{"compound": "CsNaMoS4", "space_group": "No. 11", "method": "r2SCAN+rVV10", "conduction-band effective mass along b [m_e]": 0.75, "a-axis electron effective mass [m_e]": 1.5, "effective electron mass along c* [m_e]": 6.7}
{"compound": "C30H34N8O8", "space_group": "P-1", "method": "r2SCAN+rVV10", "electron m* at 2° relative to the a axis [m_e]": 8.2}
{"compound": "CuNi(SO4)2", "space_group": "No. 14", "method": "r2SCAN+U", "c-axis electron effective mass [m_e]": 5.5, "conduction-band effective mass along b [m_e]": 12}
{"compound": "Rb2ZnBr4", "space_group": "P21/c", "method": "r2SCAN+rVV10", "electron effective mass at 25° from c* [m_e]": 0.40, "electron mass transverse to that direction [m_e]": 0.38}
{"compound": "RbK2BiBr6", "space_group": "No. 146", "method": "r2SCAN+rVV10", "electron eff. mass (ab plane) [m_e]": 3.1, "c-axis electron effective mass [m_e]": 1.8}
{"compound": "NiPd(NH3)4(C2O4)2·4H2O", "space_group": "No. 23", "method": "r2SCAN+U+rVV10", "a-axis electron effective mass [m_e]": 10, "c-axis electron effective mass [m_e]": 15, "conduction-band effective mass along b [m_e]": 20}
{"compound": "BaIn4Se7", "space_group": "No. 31", "method": "r2SCAN+rVV10", "a-axis electron effective mass [m_e]": 0.16, "conduction-band effective mass along b [m_e]": 0.22, "c-axis electron effective mass [m_e]": 0.27}
{"compound": "K3Tl3HgBr8", "space_group": "No. 166", "method": "r2SCAN+rVV10", "electron eff. mass (ab plane) [m_e]": 0.97, "c-axis electron effective mass [m_e]": 1.3}